crystal	space group	theory	result
MnIr2Ga	Fm-3m	HSE06 hybrid DFT	unit cell volume 223.2 Å³; number of formula units Z 4
cubic PtSbP	P213, no. 198	r2SCAN meta-GGA	volume of the unit cell (12 atoms) 229.1 Å³
LiTaRuSi	F-43m	DFT (PBEsol)	unit cell volume (16 atoms) 214.6 Å³; volume per atom 13.41 Å³
triclinic Co2Pd3Pt5Cu6	P1, no. 1	PET-OMat-S (machine-learned potential)	cell volume V (Z = 1) 217.6 Å³